DFT (LDA) predicts that TiWS2Te2 (P-6m2) has a largest atomic spin magnetic moment of 0.000 μB.
r²SCAN+rVV10 with HSE06 band edges predicts that a nitrogen atom occupying a tellurium lattice site (N_Te) in BaTe (P6₃/mmc, #194) (at the allowed chemical potentials that minimize its formation energy) (remark: further charges may be stable) has a formation energy with the Fermi level at midgap of 2.36 eV.
r²SCAN+rVV10 gives WSe₂ (0001)/LaYO₃ (100) an ideal work of separation of 0.44 J m⁻², a minimum atom–atom distance between film and substrate of 3.04 angstrom and an interface dipole potential step ΔV of 0.10 eV.
DFT-r2SCAN gives Ba2Pd4GaAs3 (P-4m2) an absorption cross section per unit volume of a small sphere in water from 400 to 700 nm of 29 μm²/μm³ and an absorption cross section per unit volume of a small sphere in water from 700 to 1350 nm of 7.5 μm²/μm³.
r²SCAN+U predicts that K₃La₂CeO₆ (C2/m, #12) has a mean Bader atomic volume of potassium of 20.0 Å^3, a mean Bader atomic volume of lanthanum of 19.4 Å^3, a mean Bader atomic volume of cerium of 18.7 Å^3 and a mean Bader atomic volume of oxygen of 17.2 Å^3.
DFT-r2SCAN gives Ti₅WMn₄ (P4/mmm, #123) a magnetic moment per atom of 0.00 μ_B/atom.
OFR2 gives Ir₅Co (Amm2, #38) (parallel spins) a density of states within about 0.4 eV of the Fermi energy of 1.254 states/eV per atom, a spin polarisation near the Fermi level of 1.89 % and a largest atomic spin magnetic moment of 1.465 μB.
DFT-r2SCAN gives Ca₂Rh₃Zn (R3̄m, #166) a modulus of rigidity of 43.6 GPa, a tensile modulus of 116 GPa, a negative ratio of transverse to axial strain of 0.33, a theoretical density of 7.13 g/cm³, a modulus of hydrostatic compression of 115 GPa and an A_U of 0.41.
DFT-r2SCAN predicts that V5Se2S2 (C2/m) has an a-axis length of 12.71 angstrom, a length of lattice vector b of 3.245 angstrom, a lattice parameter c of 8.879 angstrom, a theoretical density of 5.913 g/cm³, a mean nearest-neighbour distance of 2.381 angstrom and a β angle of the conventional unit cell of 133.0 degrees.
DFT-r2SCAN gives Co₂₂B₆Sb (Fm3̄m, #225) a magnetic moment per atom of 1.15 μ_B/atom.
PBE0 gives Mg₂Zn₂SSe₃ (P3m1, #156) a calculated band-gap energy of 3.32 eV.
DFT-r2SCAN gives BaCuP₂O₇ (P1̄, #2) an avg. Bader charge (Ba) of 1.71 e, an avg. Bader charge (Cu) of 1.30 e, an avg. Bader charge (P) of 3.86 e and an avg. Bader charge (O) of -1.53 e.
DFT-r2SCAN gives V₄GaAl₃ (C2/m, #12) a modulus of rigidity of 77.6 GPa, a tensile modulus of 189 GPa, a negative ratio of transverse to axial strain of 0.22, a theoretical density of 5.10 g/cm³, a modulus of hydrostatic compression of 109 GPa and an A_U of 1.9.
DFT (LDA) gives Ni₄Sn₅Ge₃ (P4̄3m, #215) a cell volume per atom of 17.6 Å³ per atom.
LAK gives Zn2ZrO4 (Pbam) (remark: doubtful: it includes the strain energy of another functional's geometry) an E_f of -2.57 eV/atom.
DFT-r2SCAN gives Mn₂CoPt₈ (C2/m, #12) a worst-axis resistivity scaling figure of merit ρ_0 × λ of 19.9 ×10⁻¹⁶ Ω m² and a spin polarisation of the current of 5 %.